Simulation summary

formula	space group	functional	bulk elastic modulus [GPa]
Sn2HfO4	P42/mbc	CHGNet 0.3.0 (machine-learned potential)	34